First-principles data

Compound	Space group	Case	Theory	Elastic constant C11 [GPa]	Elastic constant C12 [GPa]	Elastic constant C13 [GPa]	Elastic constant C33 [GPa]	Elastic constant C44 [GPa]
Sc2EuO4I	P4/mmm	-	MACE-MPA-0 (machine-learned potential)	171.2	67.89	14.94	83.62	-10.89
CdPb3S4	R-3m	constrained to the Pb3CdSe4 lattice	PET-OMAD-S (machine-learned potential)	36.53	50.02	25.08	65.95	1.60